{"formula": "sodium orthogermanate", "sg": "P-1", "case": "C on the O site, on the 2i (0.35, 0.85, 0.93) site", "xc": "HSE06", "transition level (3+/4+) above Ev [eV]": 0.99, "transition level (3+/4+) below Ec [eV]": 3.67, "donor level (0/+) above Ev [eV]": 2.79, "donor level (0/+) below Ec [eV]": 1.87, "acceptor level (-/0) above Ev [eV]": 3.99, "acceptor level (-/0) below Ec [eV]": 0.66}
{"formula": "SnGeTe2", "sg": "R3m", "case": "vacant Sn site", "xc": "r²SCAN+rVV10 with HSE06 band edges", "remark": "Its formation energy is below zero at every Fermi level, so either the crystal takes up this defect in bulk, or a competing phase that would limit it isn't listed", "acceptor level (-/0) above Ev [eV]": 0.01, "acceptor level (-/0) below Ec [eV]": 0.27, "double acceptor level (2-/-) above Ev [eV]": 0.03, "double acceptor level (2-/-) below Ec [eV]": 0.25}
{"formula": "BaAgTeF", "sg": "P4/nmm", "case": "Ag vacancy", "xc": "HSE06", "acceptor level (-/0) above Ev [eV]": 0.07, "acceptor level (-/0) below Ec [eV]": 2.45}
{"formula": "Li2Ba2SbAs", "sg": "P-6m2", "case": "Fe on the Li site, 1d (1/3, 2/3, z) with z = 0.5", "xc": "r²SCAN+rVV10 with HSE06 band edges", "donor level (0/+) above Ev [eV]": 0.64, "donor level (0/+) below Ec [eV]": 0.70}
{"formula": "SrSi7N10", "sg": "Pc", "case": "N-on-Si antisite, crystallographic site 2a located at 0.65, 0.38, 0.28", "xc": "HSE06", "remark": "further charges may be stable", "triple acceptor level (3-/2-) above Ev [eV]": 3.66, "triple acceptor level (3-/2-) below Ec [eV]": 1.66}
{"formula": "B1 barium selenide", "case": "As on the Se site", "xc": "r²SCAN+rVV10 with HSE06 band edges", "transition level (+/3+) above Ev [eV]": 0.24, "transition level (+/3+) below Ec [eV]": 2.56, "donor level (0/+) above Ev [eV]": 0.55, "donor level (0/+) below Ec [eV]": 2.26, "acceptor level (-/0) above Ev [eV]": 1.38, "acceptor level (-/0) below Ec [eV]": 1.43}
{"formula": "Sr2Bi2O2Se3", "sg": "C2/m", "case": "Sr vacancy", "xc": "r²SCAN with HSE06 band edges", "remark": "further charges may be stable", "transition level (2-/0) above Ev [eV]": 0.07, "transition level (2-/0) below Ec [eV]": 1.62}
{"formula": "SrSnSi3O9", "sg": "P-6c2", "case": "vacant Si site", "xc": "HSE06", "double acceptor level (2-/-) above Ev [eV]": 3.21, "double acceptor level (2-/-) below Ec [eV]": 2.52, "triple acceptor level (3-/2-) above Ev [eV]": 4.62, "triple acceptor level (3-/2-) below Ec [eV]": 1.11, "transition level (4-/3-) above Ev [eV]": 4.64, "transition level (4-/3-) below Ec [eV]": 1.09}
{"formula": "silver zinc indium sulfide (AgZn2InS4)", "sg": "I-42m", "case": "F on the S site", "xc": "r²SCAN with HSE06 band edges", "transition level (-/+) above Ev [eV]": 1.60, "transition level (-/+) below Ec [eV]": 0.57}
{"formula": "3C-SiC", "sg": "F-43m", "case": "Zn on Si's site", "xc": "HSE06", "donor level (0/+) above Ev [eV]": 0.32, "donor level (0/+) below Ec [eV]": 1.91, "acceptor level (-/0) above Ev [eV]": 0.83, "acceptor level (-/0) below Ec [eV]": 1.40, "double acceptor level (2-/-) above Ev [eV]": 1.38, "double acceptor level (2-/-) below Ec [eV]": 0.85}
{"formula": "lanthanum copper oxyselenide", "sg": "P4/nmm", "case": "F on the Se site", "xc": "r²SCAN with HSE06 band edges", "transition level (-/+) above Ev [eV]": 1.06, "transition level (-/+) below Ec [eV]": 1.65}
{"formula": "monoclinic tungstic oxide", "sg": "P21/c", "case": "Mo on the W site, Wyck. 4e, frac. coords [0.47, 0.53, 0.72]", "xc": "HSE06", "remark": "further charges may be stable", "transition level (0/2+) above Ev [eV]": 0.73, "transition level (0/2+) below Ec [eV]": 2.18}
{"formula": "BaSr2O3", "sg": "Immm", "case": "K on Ba's site", "xc": "DD-RSH-CAM", "remark": "further charges may be stable", "acceptor level (-/0) above Ev [eV]": 1.43, "acceptor level (-/0) below Ec [eV]": 3.96}
{"formula": "CuNb13O33", "sg": "C2/m", "case": "interstitial Cu", "xc": "HSE06", "remark": "By its imaginary polar vibration the perfect crystal would distort at 0 K, and these numbers are for the undistorted form", "triple donor level (2+/3+) above Ev [eV]": 0.27, "triple donor level (2+/3+) below Ec [eV]": 1.71}
{"formula": "Ba4B2ON4", "sg": "Cmce", "case": "vacant B site", "xc": "r²SCAN with HSE06 band edges", "triple donor level (2+/3+) above Ev [eV]": 0.22, "triple donor level (2+/3+) below Ec [eV]": 3.78, "double donor level (+/2+) above Ev [eV]": 1.44, "double donor level (+/2+) below Ec [eV]": 2.57, "donor level (0/+) above Ev [eV]": 2.66, "donor level (0/+) below Ec [eV]": 1.34}
{"formula": "magnesium zinc telluride (MgZn2Te3)", "sg": "Cc", "case": "Zn-on-Te antisite, crystallographic site 4a located at 0.37, 0.24, 0.63", "xc": "r²SCAN+rVV10 with HSE06 band edges", "double acceptor level (2-/-) above Ev [eV]": 2.05, "double acceptor level (2-/-) below Ec [eV]": 0.54}
{"formula": "HgCd2Te2Se", "sg": "Cmc21", "case": "Cr on the Cd site", "xc": "HSE06", "donor level (0/+) above Ev [eV]": 0.13, "donor level (0/+) below Ec [eV]": 0.88}
{"formula": "Mg5Se4S", "sg": "Immm", "case": "N on the Se site, Wyckoff position 4j (0.5, 0, 0.3)", "xc": "HSE06", "remark": "further charges may be stable", "acceptor level (-/0) above Ev [eV]": 0.03, "acceptor level (-/0) below Ec [eV]": 2.67}
{"formula": "BaHf(BO3)2", "sg": "R-3c", "case": "Al on the Hf site", "xc": "HSE06", "remark": "further charges may be stable", "acceptor level (-/0) above Ev [eV]": 0.77, "acceptor level (-/0) below Ec [eV]": 5.83}
{"formula": "wurtzite AlN", "sg": "P63mc", "case": "Ca on Al's site next to Y on Al's site", "xc": "PBE0", "donor level (0/+) above Ev [eV]": 0.92, "acceptor level (-/0) above Ev [eV]": 1.45}
{"formula": "BiTeO4", "sg": "C2", "case": "S on O's site, site 4c at 0.1 0.3 0.36", "xc": "r²SCAN with HSE06 band edges", "remark": "further charges may be stable", "transition level (0/4+) above Ev [eV]": 1.55, "transition level (0/4+) below Ec [eV]": 2.20}
{"formula": "hexagonal La2O3", "sg": "P-3m1", "case": "N on O's site next to Si on La's site", "xc": "r2SCAN", "triple donor level (2+/3+) above Ev [eV]": 1.22, "transition level (0/2+) above Ev [eV]": 1.32, "transition level (2-/0) above Ev [eV]": 4.06}
{"formula": "HZO", "sg": "Pc", "case": "complex formed by La on the Zr site and Al on the Hf site, ordered arrangement of the alloy atoms", "xc": "PBE0", "remark": "Al_Hf–La_Zr(0) can rearrange into a lower defect; the host may rearrange around Al_Hf–La_Zr(0); Al_Hf–La_Zr can rearrange into a lower defect", "transition level (2-/0) above Ev [eV]": 1.93}
{"formula": "bixbyite dysprosium(III) oxide", "case": "P on the O site", "xc": "HSE06", "remark": "further charges may be stable; 4f levels left out", "transition level (+/3+) above Ev [eV]": 2.42, "transition level (+/3+) below Ec [eV]": 3.06, "transition level (-/+) above Ev [eV]": 3.46, "transition level (-/+) below Ec [eV]": 2.03}